First-principles data

- ordered KI0.25Cl0.25Br0.5 in I-4, No. 82: DFT (PBEsol) CBM effective mass 0.48 mₑ
- C5H8N2O2 in Pnma, No. 62: r²SCAN+rVV10 CBM effective mass 12.00 mₑ
- Cr3Na3NiS8 in R-3m, No. 166: DFT (r2SCAN) CBM effective mass 0.70 mₑ
- GeO4Ti in I4_1/a, No. 88: MS2 (remark: doubtful) CBM effective mass 3.19 mₑ
- Bi2IO4Sm in P4/mmm, No. 123: DFT (r2SCAN) CBM effective mass 0.24 mₑ
- Pb2Ca2Sb2Se in I4/mmm: DFT (r2SCAN) CBM effective mass 0.46 mₑ
- BiBr6Li3 in C2, No. 5: r²SCAN+rVV10 CBM effective mass 1.20 mₑ
- PbS2Sn in Amm2, No. 38, under biaxial strain of -1% in the (001) plane: optB88-vdW CBM effective mass 0.21 mₑ
- ordered Mg0.5Zn0.5GaAlO4 in Imm2, No. 44: r²SCAN+D4 CBM effective mass 0.33 mₑ
- Hg2In3Li3Se8 in P-4, No. 81: SCAN CBM effective mass 0.15 mₑ
- Cs2HAuCl6 in I4/mmm: DFT (PBEsol) CBM effective mass 1.37 mₑ
- Ca2P2S6 in C2/m, No. 12: r²SCAN+rVV10 CBM effective mass 0.77 mₑ
- ordered CsKSn0.5Ge0.5F6 in C2, No. 5: MS-B86bl CBM effective mass 0.89 mₑ
- Hf2S4Se2Sn in P-3m1, No. 164: rev-vdW-DF2 CBM effective mass 0.49 mₑ
- TaO2F (tantalum dioxyfluoride) in Imma, No. 74: DFT (r2SCAN) CBM effective mass 0.66 mₑ
- OSZn2 in Pmmn, No. 59: DFT (r2SCAN) CBM effective mass 0.25 mₑ
- YAlO3 (yttrium orthoaluminate) in Cmcm, No. 63: DFT (r2SCAN) CBM effective mass 0.45 mₑ
- InCr2VO6 in R3: r²SCAN+U CBM effective mass 44.00 mₑ
- ordered RbLi2P0.5Sb0.5 in Pmm2, No. 25: optPBE-vdW CBM effective mass 0.24 mₑ
- TlTiWO5F in Ima2: DFT (r2SCAN) CBM effective mass 2.20 mₑ
- N2OTiZn2 in Cmc2_1, No. 36: DFT (r2SCAN) CBM effective mass 1.40 mₑ
- Br2Cl3Mo in P-1, No. 2: r²SCAN+U+rVV10 CBM effective mass 2.50 mₑ
- Ba2MoN5Nb in Cmc2_1, No. 36: DFT (r2SCAN) CBM effective mass 1.20 mₑ
- O9Ti4V2 in Cc, No. 9: r²SCAN+U CBM effective mass 12.00 mₑ
- BrCd2ClF4Na2 in I4mm, No. 107: DFT (r2SCAN) CBM effective mass 0.42 mₑ
- B3GeO7Rb in Pna2_1, No. 33: DFT (r2SCAN) CBM effective mass 0.60 mₑ
- FrCuS in Cmcm: DFT (r2SCAN) CBM effective mass 0.37 mₑ
- MnO5Ta in Pnma, No. 62: r²SCAN+U CBM effective mass 2.40 mₑ
- Hf2IrO8Ta in Cmm2, No. 35: DFT (PBEsol) (remark: doubtful) CBM effective mass 0.61 mₑ
- Ga2S3Te2 in C2/m, No. 12: r²SCAN+D3(BJ) CBM effective mass 0.39 mₑ
- C15H13ClN2S in P-1, No. 2: r²SCAN+rVV10 CBM effective mass 3.70 mₑ
- Br6InMgRb in P312, No. 149: DFT (PBEsol) CBM effective mass 0.56 mₑ